| compound | space group | system | method | remark | result |
|---|---|---|---|---|---|
| Si (silicon) | - | P_Si–C_Si pair | HSE06 hybrid DFT | - | E_b (C_Si^0 + P_Si^+ → (C_Si–P_Si)^+, positive means attraction) -0.70 eV; E_b (C_Si^0 + P_Si^+ + e⁻ → (C_Si–P_Si)^0, positive means attraction) -0.18 eV; E_b (C_Si^0 + P_Si^+ + 2 e⁻ → (C_Si–P_Si)^-, positive means attraction) 0.10 eV |
| anatase TiO2 | I41/amd | N on O's site next to N on O's site | r2SCAN meta-GGA | N_O–N_O(+6) may not be converged; a level of N_O–N_O may be missing | E_b (N_O^2+ + N_O^4+ → (N_O–N_O)^6+, positive means attraction) 2.71 eV |
| GaN (gallium(III) nitride) | - | N_i–In_Ga pair | HSE06 hybrid DFT | In_Ga–N_i(-1) is lower with its parts further apart | E_b (Fermi level at the conduction band minimum, positive means attraction) -0.28 eV |
| GaP (gallium(III) phosphide) | - | Zn_Ga–S_P pair | HSE06 hybrid DFT | - | E_b (S_P^+ + Zn_Ga^- → (S_P–Zn_Ga)^0, positive means attraction) 0.63 eV |
| ordered Hf0.5Zr0.5O2 | Pc, #7 | W_Hf–La_Zr pair, modeled as an ordered alloy | PBE0 | - | E_b (La_Zr^0 + W_Hf^2+ → (La_Zr–W_Hf)^2+, positive means attraction) 0.30 eV; E_b (La_Zr^- + W_Hf^2+ → (La_Zr–W_Hf)^+, positive means attraction) 0.62 eV; E_b (La_Zr^- + W_Hf^+ → (La_Zr–W_Hf)^0, positive means attraction) 0.49 eV; E_b (La_Zr^- + W_Hf^0 → (La_Zr–W_Hf)^-, positive means attraction) 0.18 eV; E_b (La_Zr^- + W_Hf^- → (La_Zr–W_Hf)^2-, positive means attraction) 0.02 eV; E_b (La_Zr^- + W_Hf^2- → (La_Zr–W_Hf)^3-, positive means attraction) 0.11 eV |
| monoclinic gallium(III) oxide | - | H_i–In_Ga pair | HSE06 hybrid DFT | - | E_b (In_Ga^0 + H_i^+ → (In_Ga–H_i)^+, positive means attraction) 0.04 eV |
| Si2N2O | Cmc21 | O on N's site next to a vacancy of N | r2SCAN meta-GGA | v_N can rearrange into a lower defect | E_b (O_N^+ + V_N^+ → (O_N–V_N)^2+, positive means attraction) -0.56 eV; E_b (O_N^+ + V_N^- → (O_N–V_N)^0, positive means attraction) 2.19 eV; E_b (O_N^0 + V_N^- → (O_N–V_N)^-, positive means attraction) 1.60 eV; E_b (O_N^- + V_N^- → (O_N–V_N)^2-, positive means attraction) 0.52 eV |
| diamond-cubic Ge | Fd-3m | In on Ge's site next to interstitial F | HSE06 hybrid DFT | - | E_b (In_Ge^- + F_i^+ → (In_Ge–F_i)^0, positive means attraction) 0.61 eV; E_b (In_Ge^- + F_i^- → (In_Ge–F_i)^2-, positive means attraction) -0.27 eV |
| m-hafnia | - | Mg_Hf–La_Hf pair | r2SCAN meta-GGA | - | E_b (La_Hf^- + Mg_Hf^2- → (La_Hf–Mg_Hf)^3-, positive means attraction) -0.12 eV |
| 2H-molybdenum disulphide | - | V_S–Cl_S pair | r2SCAN meta-GGA | Cl_S–v_S(+1) has its parts in two layers | E_b (Cl_S^+ + V_S^0 → (Cl_S–V_S)^+, positive means attraction) 0.02 eV |
| low quartz (silicon dioxide) | - | B_Si–As_Si pair | r2SCAN meta-GGA | the host may rearrange around As_Si–B_Si(-2) | E_b (As_Si^- + B_Si^- → (As_Si–B_Si)^2-, positive means attraction) -0.53 eV |
| beta-Si3N4 | P63/m | P on Si's site next to a vacancy of Si | r2SCAN meta-GGA | the host may rearrange around P_Si–v_Si(+1); P_Si–v_Si can rearrange into a lower defect; v_Si can rearrange into a lower defect | E_b (P_Si^+ + V_Si^0 → (P_Si–V_Si)^+, positive means attraction) 0.73 eV |